crystal & space group & case & functional & E$_{vac}$ − E$_F$ [eV] \\
\hline
Sn2Te3 & Pnma & (102) surface, ending in Sn over 2 Te & r²SCAN+rVV10 & 4.7 \\